Computed values

Crystal; Symmetry; Case; Method; Remark; Result
Li2TlPdBr6; P-1; -; r²SCAN+rVV10 shifted to the HSE06 gap; -; "computed absorption edge offset above E_g 0.16 eV; photon energy at which the direct absorption coefficient reaches 10 μm⁻¹ 1.53 eV; α_dir(589 nm) 8.1 per μm; ideal solar cell efficiency η (thickness L = 0.5 μm, direct absorption) 26.0 %"
BaSr2AsN; P4/mmm; -; r²SCAN+rVV10; -; "V_zz(N) -1.59 ×10²¹ V/m²; EFG asymmetry parameter η at the N site 0.00; abs(C_Q) for N 0.786 MHz; frequency of the uppermost N NQR line 0.589 MHz"
VSe2; P63mc; on the lattice of VS2; HSE06+D3(BJ); -; average DOS within approximately ±0.2 eV of the Fermi level 0.545 states/eV per atom
V3PdAg; I4mm; -; DFT-r2SCAN; -; maximum integrated spin magnetization within an atomic sphere 1.55 μ_B
Pd15P2; R-3; -; r²SCAN+rVV10; -; "mass density 10.99 g/cc; energy above the lowest-energy combination of other phases 2 meV atom⁻¹; cohesive energy (E_coh) 4.61 eV atom⁻¹; density of states at the Fermi energy 0.35 per eV per atom"
IrC4N2H4Br2; Cmmm; -; DFT-r2SCAN; doubtful: a missing or small moment may come from starting with too little spin, or none; average DOS within approximately ±0.4 eV of the Fermi level 0.235 states/eV per atom
C10H24AlNO; P-1; -; r²SCAN+rVV10; -; "E above hull 199 meV atom⁻¹; cohesive energy (E_coh) 4.11 eV atom⁻¹; mass density 1.14 g/cc"
Sr2Pd3CuSi2; P3m1; -; DFT-r2SCAN; -; "elastic stiffness constant C11 147 GPa; elastic stiffness constant C12 78.6 GPa; elastic stiffness constant C13 33.8 GPa; elastic stiffness constant C33 105 GPa; elastic stiffness constant C44 18.0 GPa; elastic stiffness constant C14 -1.4 GPa"
Th(111)/HfSiO4(110) junction; -; -; r²SCAN+rVV10; this method failed a lab check: work of separation; work of separation 1.51 J m-2
NiRhIO6; P-31c; -; DFT-r2SCAN; -; electron effective mass 1.90 m_0
Fe4CoIr7; P-3m1; -; r²SCAN+SOC; -; "magnetocrystalline anisotropy coefficient 10.3 MJ/m³; magneto-crystalline anisotropy energy E_MCA 2.1 meV per magnetic atom"
BaWF7; P2_1/c; -; r²SCAN+U; -; saturation magnetisation μ_0M_s 0.084 T